Within r²SCAN, WMg4Te3O16 (C2) is found to have a unit cell volume of 525.4 Å³ and a number of atoms in the cell of 48. CH6Cl3PZn (P1) was studied in r2SCAN+rVV10, where its unit cell volume (48 atoms) equals 702.2 Å³. InScN2 (R-3m) was studied in PBE, where its unit cell volume (hexagonal axes) equals 146.6 Å³, its number of atoms in the cell equals 12 and its volume per atom equals 12.22 Å³. Ni2NdSbO6 (C2/m) was studied in r2SCAN+U+rVV10, where its unit cell volume (Z = 2) equals 251.2 Å³ and its volume per atom equals 12.56 Å³. Within rVV10, chalcopyrite CuBSe2 is found to have a unit cell volume (16 atoms) of 283.1 Å³ and a volume per atom of 17.69 Å³. Mn5LiO6 (C222) was studied in r2SCAN+U, where its unit cell volume equals 293.8 Å³ and its number of atoms in the cell equals 24. WVSe2Te2 (P3m1) was studied in r2SCAN+rVV10, where its unit cell volume equals 138.9 Å³ and its number of formula units Z equals 1. TiAl2 (Immm) was studied in rVV10, where its unit cell volume (6 atoms) equals 97.83 Å³. SnZn3Ca4 (R-3m) was studied in PET-MAD-S 1.6 (machine-learned potential), where its unit cell volume (hexagonal axes) equals 611.8 Å³ and its number of atoms in the cell equals 24. Ir3Ni5Ta4 (C2/m) was studied in r2SCAN+rVV10, where its unit cell volume equals 328.9 Å³ and its number of formula units Z equals 2. RbCeMnO4 (Imma) was studied in r2SCAN+U, where its unit cell volume (Z = 4) equals 448.0 Å³ and its volume per atom equals 16.00 Å³. Within MACE-MPA-0 (machine-learned potential), Re7Nb2 (P-3m1) is found to have a unit cell volume (Z = 1) of 140.7 Å³ and a volume per atom of 15.63 Å³. Within r²SCAN, Bi2AcLi3 (P-3m1) is found to have a unit cell volume of 155.7 Å³ and a number of atoms in the cell of 6. BiCa2Ba2SbS (I4mm) was studied in r2SCAN+rVV10, where its unit cell volume (Z = 2) equals 496.2 Å³. MnCu2SiSSe3 (Cm) was studied in PBEsol, where its unit cell volume equals 323.0 Å³ and its number of atoms in the cell equals 16. Within rVV10, InAl2GaTeSe3 (Cm) is found to have a unit cell volume (16 atoms) of 457.5 Å³ and a volume per atom of 28.59 Å³. Within r²SCAN, Al2Be7SiB2O15 (R3m) is found to have a unit cell volume (hexagonal axes) of 653.7 Å³ and a number of formula units Z of 3. Within HSE06, PbHf10Si (C2/m) is found to have a unit cell volume of 521.2 Å³ and a number of formula units Z of 2. OsNa2O4 (P-62m) was studied in r²SCAN, where its unit cell volume equals 246.5 Å³ and its number of atoms in the cell equals 21. Within MACE-MPA-0 (machine-learned potential), iron disilicide (Fm-3m) is found to have a unit cell volume of 157.1 Å³ and a number of formula units Z of 4. Within PET-OMat-S (machine-learned potential), ZnSrBaGe (Amm2) is found to have a unit cell volume of 266.8 Å³, a number of atoms in the cell of 8 and a volume per atom of 33.35 Å³. BiMg2FeO6 (R3) was studied in r²SCAN, where its unit cell volume (hexagonal axes) equals 333.0 Å³, its number of atoms in the cell equals 30 and its volume per atom equals 11.10 Å³. Within HSE06, BaSr3Te4 (Pm-3m) is found to have a unit cell volume of 314.2 Å³ and a number of atoms in the cell of 8. Within r2SCAN+rVV10, CdMgSi2As4 (I-4) is found to have a unit cell volume (16 atoms) of 374.6 Å³ and a volume per atom of 23.41 Å³. Within PBE, MgPbSeTe (R3m) is found to have a unit cell volume (hexagonal axes) of 337.9 Å³, a number of formula units Z of 3 and a volume per atom of 28.16 Å³. Sr2SeO (P4/mmm) was studied in PBE, where its unit cell volume equals 101.3 Å³ and its number of atoms in the cell equals 4. Au2SrSe2 (C2/c) was studied in PET-OMat-S (machine-learned potential) (remark: doubtful), where its unit cell volume equals 537.0 Å³, its number of formula units Z equals 4 and its volume per atom equals 26.85 Å³. Mo7Nb (P4/mmm) was studied in PBEsol, where its unit cell volume equals 124.4 Å³, its number of formula units Z equals 1 and its volume per atom equals 15.54 Å³. Within r²SCAN, Pd2Ta4N (Fd-3m) is found to have a unit cell volume of 1682 Å³ and a number of atoms in the cell of 112. Co2BaGeAs (I4mm) was studied in r²SCAN, where its unit cell volume equals 199.3 Å³, its number of atoms in the cell equals 10 and its volume per atom equals 19.93 Å³. InScS3 (P21/m) was studied in rVV10, where its unit cell volume equals 250.5 Å³, its number of formula units Z equals 2 and its volume per atom equals 25.05 Å³. Sn2VTiS8 (P-3m1) was studied in r2SCAN+D3(BJ), where its unit cell volume equals 248.7 Å³ and its number of atoms in the cell equals 12.